{"compound": "NaCaAs", "space_group": "Pnma", "method": "r2SCAN shifted to the HSE06 gap", "refractive index at long wavelengths": 2.79, "electronic permittivity": 7.80, "refractive index at 589 nm": 3.45, "birefringence at long wavelengths": 0.050, "birefringence at 589 nm": 0.146, "onset of direct absorption at 1 per μm [eV]": 1.86}